With r²SCAN+rVV10, we obtain for NaCaPaS$_{4}$ (Imma) a mean Bader charge on sodium atoms of 0.87 e, a mean Bader charge on calcium atoms of 1.52 e, a mean Bader charge on protactinium atoms of 2.37 e and a mean Bader charge on sulfur atoms of -1.19 e. Calculations on C5H8N2O4S (P21/c) with r²SCAN+rVV10 yield a mean Bader charge on carbon atoms of 0.32 e, a mean Bader charge on hydrogen atoms of 0.33 e, a mean Bader charge on oxygen atoms of -1.40 e, a mean Bader charge on nitrogen atoms of -1.35 e and a mean Bader charge on sulfur atoms of 4.04 e. With r²SCAN+U, we obtain for Fe$_{8}$SiO$_{12}$ (P2$_{1}$/m) a mean Bader charge on iron atoms of 1.68 e, a mean Bader charge on silicon atoms of 3.30 e and a mean Bader charge on oxygen atoms of -1.39 e. Calculations on C$_{9}$H$_{6}$AuClN$_{3}$PS$_{3}$ (P$\bar{1}$) with r²SCAN+rVV10 yield a mean Bader charge on gold atoms of 0.13 e, a mean Bader charge on carbon atoms of 0.02 e, a mean Bader charge on phosphorus atoms of 2.14 e, a mean Bader charge on nitrogen atoms of -1.25 e, a mean Bader charge on hydrogen atoms of 0.13 e and a mean Bader charge on sulfur atoms of 0.35 e. Calculations on Ag$_{2}$Cu$_{2}$AsO$_{6}$ (C2/m) with r²SCAN+U yield a mean Bader charge on silver atoms of 0.76 e, a mean Bader charge on copper atoms of 1.24 e, a mean Bader charge on arsenic atoms of 2.79 e and a mean Bader charge on oxygen atoms of -1.13 e. Calculations on Ta$_{2}$VB$_{2}$ (P4/mbm) with r²SCAN yield a mean Bader charge on tantalum atoms of 1.08 e, a mean Bader charge on vanadium atoms of 0.71 e and a mean Bader charge on boron atoms of -1.43 e. Calculations on LaPoF (P6$_{3}$/mmc) with r²SCAN yield a mean Bader charge on lanthanum atoms of 1.94 e, a mean Bader charge on polonium atoms of -1.09 e and a mean Bader charge on fluorine atoms of -0.85 e. With r²SCAN, we obtain for Rh$_{3}$Pd$_{2}$B$_{2}$ (C2/m) a mean Bader charge on rhodium atoms of -0.11 e, a mean Bader charge on palladium atoms of -0.06 e and a mean Bader charge on boron atoms of 0.23 e.